Computed values

Q: What does PET-OMAD-S+D3(BJ) (machine-learned potential) give for CsSbTe2 in R-3m?
A: The unit-cell volume (hexagonal axes, 12 atoms) is 433.4 Å³.

Q: What does GGA-PBEsol give for Ag7Cu in C2/m?
A: The unit-cell volume (Z = 2) is 256.5 Å³.

Task: estimate the r2SCAN+rVV10 result for Cr2Mo2Te5 in C2/m.
Answer: unit-cell volume 845.6 Å³ and number of atoms in the cell 36

Q: What does GGA-PBEsol give for Hf2Ti3MoN6 in P-3m1?
A: The unit-cell volume (Z = 1) is 121.3 Å³.

Task: estimate the r2SCAN+D4 result for CI6Cl3 in Cm.
Answer: unit-cell volume (Z = 4) 1513 Å³ and volume per atom 37.83 Å³

Q: What does DFT-LDA give for LaPd2Si2 in I4/mmm?
A: The unit-cell volume is 174.4 Å³, the number of atoms in the cell is 10 and the volume per atom is 17.44 Å³.

Task: estimate the EAM (force field) result for TiMo7 in C2/m.
Answer: unit-cell volume (16 atoms) 253.1 Å³

Task: estimate the r2SCAN+SOC result for Sr3PdAl3Ge2 in P-62m.
Answer: unit-cell volume 207.5 Å³ and number of atoms in the cell 9